Computed values

[optPBE-vdW] CoRu₂Si [F4̄3m]: unit cell volume = 209.0 Å³, number of formula units Z = 4
[optPBE-vdW] SbScSnTe₄ [R3m]: unit cell volume (hexagonal axes, Z = 3) = 688.7 Å³
[PBE] CsKSnTe3 [Cmcm]: unit cell volume (24 atoms) = 1164 Å³, volume per atom = 48.51 Å³
[r2SCAN] AuLa₆Zn₅ [Immm]: unit cell volume (Z = 2) = 637.7 Å³